First-principles data

Task: estimate the DFT-r2SCAN result for TiCrGeC in P$\bar{3}$m1.
Answer: interband ε2 (0.5 eV) 62, interband ε2 (0.75 eV) 37, interband ε2 (1 eV) 31, interband ε2 (1.25 eV) 26, interband ε2 (1.5 eV) 23 and interband ε2 (2 eV) 20

Task: estimate the DFT-r2SCAN result for AgGeBO4 in I-4.
Answer: elastic constant (C11) 200 GPa, elastic constant (C12) 81.1 GPa, elastic constant (C13) 102 GPa, elastic constant (C33) 162 GPa, elastic constant (C44) 34.9 GPa and elastic constant (C66) 49.5 GPa

Task: estimate the DFT-r2SCAN result for ordered Ta$_{0.5}$Nb$_{2.5}$W$_{2}$ in P4/mmm.
Answer: width of hyperbolic range 0.00 eV and mean interband ε2 from 800 to 2500 nm 27

Q: What does DFT-r2SCAN give for the 119Sn nuclear gamma resonance (NGR) spectrum of NaCeSn$_{2}$Br$_{8}$ in P2/m?
A: The isomer shift against CaSnO3 or SnO2 (Sn) is 4.21 mm/s, the quadrupole splitting (Sn) is 0.30 mm/s, the field gradient Vzz (Sn) is -3.48 ×10²¹ V/m² and the field gradient's asymmetry (Sn) is 0.58.

As measured, CaB2O4 (Pbcn) has a density of 2.7 g/cm³ (orthorhombic).
Task: estimate the DFT-PBEsol result for calcium metaborate(I).
Answer: density 2.73 g/cm³ and energy above competing phases 44 meV/atom

Task: estimate the r²SCAN+rVV10 result for C8H18N3S3V in P21.
Answer: electrons per atom (filled shells, N 2p) 3.2, band centre from the valence band top (filled shells, N 2p) -5.06 eV, electrons per atom (filled shells, H 1s) 0.7, band centre from the valence band top (filled shells, H 1s) -6.05 eV, electrons per atom (filled shells, V 3d) 3.6 and band centre from the valence band top (filled shells, V 3d) -2.15 eV

Task: estimate the DFT-r2SCAN result for SrCuAu$_{4}$Al$_{2}$ in R$\bar{3}$m.
Answer: mean Bader basin volume (Sr) 19.6 Å³, mean Bader basin volume (Cu) 10.8 Å³, mean Bader basin volume (Au) 26.9 Å³ and mean Bader basin volume (Al) 8.6 Å³

Q: What does DFT-r2SCAN give for KLiZnTe$_{2}$ in I$\bar{4}$m2?
A: The lowest optical phonon at the zone centre (negative if imaginary) is 70.09 cm⁻¹.

Task: estimate the DFT-r2SCAN result for SrCu$_{6}$As$_{2}$ in P4/mmm.
Answer: nearest neighbours (Cu–As) 2.41 Å, nearest neighbours (Cu–Cu) 2.49 Å and nearest neighbours (Sr–As) 3.31 Å

Q: What does DFT-r2SCAN give for Sr$_{3}$Pd$_{4}$Zn$_{2}$ in C2/m?
A: The field gradient Vzz (Zn) is 6.91 ×10²¹ V/m², the field gradient's asymmetry (Zn) is 0.56, the quadrupole coupling size (Zn) is 20.4 MHz and the highest NQR line (Zn) is 5.79 MHz.

Q: What does r²SCAN with HSE06 band edges give for a NbS contact to BeTe(110) (remark: this method failed its lab check)?
A: The electron barrier is 1.91 eV and the hole barrier is 0.50 eV.

Task: estimate the DFT-r2SCAN result for La$_{2}$WO$_{4}$(TeO$_{3}$)$_{2}$ in C2/c.
Answer: bulk over shear modulus 2.15, longitudinal sound speed 4.57 km/s, transverse sound speed 2.45 km/s, mean sound speed 2.74 km/s, Debye temperature 332 K and minimum lattice thermal conductivity 0.88 W/(m K)

Q: What does DFT-HSE06 give for DyAgSn in P6$_{3}$mc (remark: 4f levels left out)?
A: The computed band gap is 0.00 eV.

Task: estimate the r²SCAN with HSE06 band edges result for the Te$_\text{i}$ defect in sodium ditellurite in C2/c (in the growth that favours it most) (remark: further charges may be stable).
Answer: formation energy with Fermi level at valence band top (charge -2) 8.91 eV

Task: estimate the DFT-r2SCAN result for the Ag$_\text{Ta}$ defect in D022 tantalum trialuminide (1 in 9).
Answer: density of states within about 0.4 eV of the Fermi level 0.207 states/eV per atom

Q: What does DFT-r2SCAN give for Pt31AuS32 in Immm?
A: The magnetic moment is 0.00 μB/atom.